{"formula": "tetragonal Pt₃Fe₂V", "sg": "P4/mmm, No. 123", "xc": "r²SCAN", "11 component of the elastic stiffness tensor in Voigt notation [GPa]": 458, "12 component of the elastic stiffness tensor in Voigt notation [GPa]": 86.7, "13 component of the elastic stiffness tensor in Voigt notation [GPa]": 157, "33 component of the elastic stiffness tensor in Voigt notation [GPa]": 356, "44 component of the elastic stiffness tensor in Voigt notation [GPa]": 123, "66 component of the elastic stiffness tensor in Voigt notation [GPa]": 62.9}
{"formula": "Sr3Pd6Sn2", "sg": "Im-3m", "case": "119Sn Mössbauer spectrum", "xc": "r²SCAN", "Sn Mössbauer isomer shift with respect to CaSnO₃ or SnO₂ [mm/s]": 1.72, "tin quadrupole splitting Δ [mm/s]": -0.72, "electric field gradient (EFG) Vzz at tin nuclei [×10²¹ V/m²]": 8.68, "Sn quadrupolar asymmetry parameter ηQ": 0.00}
{"formula": "monoclinic CaBaGeO₄", "sg": "P2₁/m, No. 11", "case": "hole carriers", "xc": "r2SCAN + spin-orbit coupling", "Seebeck coefficient (1e+18 cm⁻³ doping, 600 K) [uV/K]": 752, "Seebeck coefficient (1e+19 cm⁻³ doping, 600 K) [uV/K]": 554, "Seebeck coefficient (1e+20 cm⁻³ doping, 600 K) [uV/K]": 355, "Seebeck coefficient (1e+21 cm⁻³ doping, 600 K) [uV/K]": 150}
{"formula": "amorphous (SiO₂)₀.₈₂₄(B₂O₃)₀.₀₈₈(La₂O₃)₀.₀₈₈", "xc": "r2SCAN+rVV10", "remark": "a learned potential made the glass", "constant-volume specific heat (harmonic approximation, 100 K) [J g⁻¹ K⁻¹]": 0.235, "constant-volume specific heat (harmonic approximation, 150 K) [J g⁻¹ K⁻¹]": 0.355, "constant-volume specific heat (harmonic approximation, 200 K) [J g⁻¹ K⁻¹]": 0.454, "constant-volume specific heat (harmonic approximation, 250 K) [J g⁻¹ K⁻¹]": 0.536, "constant-volume specific heat (harmonic approximation, 300 K) [J g⁻¹ K⁻¹]": 0.605, "constant-volume specific heat (harmonic approximation, 400 K) [J g⁻¹ K⁻¹]": 0.711}
{"formula": "Fm-3m TiN(100) on Pnma YAlO3(001)", "xc": "r2SCAN+rVV10", "smallest cross-interface atomic separation [Å]": 2.02, "interface dipole potential [eV]": -0.22}
{"formula": "rhombohedral GaAl₃InCuO₈", "sg": "R3m, No. 160", "xc": "r²SCAN", "frequency of the lowest Γ-point optical mode (negative values denote imaginary frequencies) [1/cm]": 86.02}
{"formula": "3R-CuLaO₂", "case": "lanthanum monovacancy (V_La), in the growth regime where the defect forms most readily", "xc": "r2SCAN with HSE06 band edges", "defect formation energy at the valence band maximum (q = -3) [eV]": 8.23}
{"formula": "tetragonal ThBiTe", "sg": "P4/nmm, No. 129", "xc": "r2SCAN+rVV10", "11 component of the elastic stiffness tensor in Voigt notation [GPa]": 103, "12 component of the elastic stiffness tensor in Voigt notation [GPa]": 72.8, "13 component of the elastic stiffness tensor in Voigt notation [GPa]": 44.3, "33 component of the elastic stiffness tensor in Voigt notation [GPa]": 127, "44 component of the elastic stiffness tensor in Voigt notation [GPa]": 31.0, "66 component of the elastic stiffness tensor in Voigt notation [GPa]": 54.3}
{"formula": "hexagonal potassium metaplumbate (K₂PbO₃)", "sg": "P6₃/mcm, No. 193", "xc": "HSE", "computed band gap [eV]": 2.42}
{"formula": "tetragonal HfY₂LaO", "sg": "P4/mmm, No. 123", "xc": "r²SCAN", "average DOS within approximately ±0.2 eV of the Fermi level [states/eV per atom]": 1.043, "intraband plasma frequency ωp (isotropic average) [eV]": 3.587, "bare in-plane plasma frequency ωp,ab [eV]": 3.414, "unscreened plasma frequency along c [eV]": 3.910, "direction-averaged ρλ [10⁻¹⁶ Ω m²]": 13.69, "bulk resistivity × MFP, basal plane [10⁻¹⁶ Ω m²]": 17.11}
{"formula": "monoclinic Bi₃SbS₆", "sg": "P2₁/m, No. 11", "xc": "HSE06 with spin-orbit coupling", "computed band gap [eV]": 1.42}
{"formula": "monoclinic AlCsS₂", "sg": "C2/c, No. 15", "xc": "r2SCAN-L", "formation energy [eV per atom]": -1.53}
{"formula": "orthorhombic Cu₃NiCa₄", "sg": "Pmm2, No. 25", "xc": "PET-OMat-S (machine-learned potential)", "volume [A^3/atom]": 23.1}
{"formula": "YCdInS4", "sg": "Imma", "xc": "r²SCAN", "electron effective mass along b [m_0]": 0.18, "c-axis electron effective mass [m_0]": 0.22, "effective mass of electrons along the crystallographic a axis [m_0]": 0.22}
{"formula": "tetragonal Sn₂OF₂", "sg": "P4₂/nmc, No. 137", "xc": "r²SCAN", "mn* parallel to the (001) plane [m_0]": 0.47, "c-axis electron effective mass [m_0]": 1.8}
{"formula": "hexagonal Ag₃Cu₂Sc₃", "sg": "P6̄2m, No. 189", "xc": "r²SCAN", "Sc 3d PDOS at EF (states/eV/Sc atom)": 0.88, "Cu 3d PDOS at EF (states/eV/Cu atom)": 0.062, "Ag 4d PDOS at EF (states/eV/Ag atom)": 0.052}